Computed values

crystal, symmetry, method, result
Mg3NiAl3Ge2, "P-62m, No. 189", r²SCAN, formation energy relative to the convex hull 67 meV atom⁻¹; cohesive energy 3.44 eV/atom; DOS at EF 0.17 per eV per atom; bare Sommerfeld coefficient 3.60 mJ/(mol K²); density 3.93 g/cm³
BaAuIn3, "I4mm, No. 107", r²SCAN, formation energy relative to the convex hull 0.0 meV atom⁻¹; cohesive energy 3.15 eV/atom; DOS at EF 0.39 per eV per atom; bare Sommerfeld coefficient 4.55 mJ/(mol K²); density 8.09 g/cm³; E_form (SOC) -0.625 eV/atom